Computed values

compound; space group; system; method; electronic specific-heat coefficient γ [mJ/(mol K²)]
tetragonal FeCo8; I4/mmm; -1% [110] uniaxial strain; PBEsol+DMFT; 103.86
orthorhombic Co5Ni3; Cmmm; uniaxial [100] strain of +2.25%, laterally clamped; PBEsol+DMFT; 180.32
hexagonal V2GaC; P6_3/mmc; (10-10) biaxial strain, ε = +2.4%; PBEsol+DMFT; 6.744
tetragonal BaVNiP2; I-4m2; -; PBEsol+DMFT; 28.615
trigonal HfVSe2S2; P-3m1; 2/2 superlattice; PBEsol+DMFT; 45.972
tetragonal Co2PtAl3; P4/mmm; -; PBEsol+DMFT; 5.424
Cu3InSe6; Cmmm; -; PBEsol+DMFT; 11.52
orthorhombic MnCo2; Cmcm; -; PBEsol+DMFT; 12.471